{"formula": "CrIr–a-HfSiO4 interface", "xc": "DFT-r2SCAN", "remark": "a learned potential made the glass; this method failed a lab check: effective work function on HfO₂", "effective workfunction Φ_eff [eV]": 4.70}
{"formula": "Ir3Mo–a-HfSiO4 interface", "xc": "DFT-r2SCAN", "remark": "a learned potential made the glass; this method failed a lab check: effective work function on HfO₂", "effective workfunction Φ_eff [eV]": 4.631}
{"formula": "crystalline PtW–a-HfSiO4 interface, with 4.5 O/nm² at the interface", "xc": "DFT-r2SCAN", "remark": "a learned potential made the glass; this method failed its lab check", "effective workfunction Φ_eff [eV]": 5.224}
{"formula": "Mo3In–a-SiO2 interface", "xc": "DFT-r2SCAN", "remark": "a learned potential made the glass", "effective workfunction Φ_eff [eV]": 4.21, "work function of the separated electrode [eV]": 4.27, "work per unit area to separate the interface without relaxation [J/m2]": 0.307}
{"formula": "RuTa–a-HfO2 interface", "xc": "DFT-r2SCAN", "remark": "a learned potential made the glass; this method failed a lab check: effective work function on HfO₂", "effective workfunction Φ_eff [eV]": 3.94}
{"formula": "crystalline TiC–a-ZrO2 interface", "xc": "DFT-r2SCAN", "remark": "a learned potential made the glass; this method failed its lab check", "effective workfunction Φ_eff [eV]": 4.911}
{"formula": "crystalline Lu–a-Al2O3 interface, with 2 O/nm² at the interface", "xc": "DFT-r2SCAN", "remark": "a learned potential made the glass; this method failed its lab check", "effective workfunction Φ_eff [eV]": 3.209}
{"formula": "Mo3Ti–a-Al2O3 interface", "xc": "DFT-r2SCAN", "remark": "a learned potential made the glass; this method failed a lab check: effective work function on HfO₂", "effective workfunction Φ_eff [eV]": 3.900}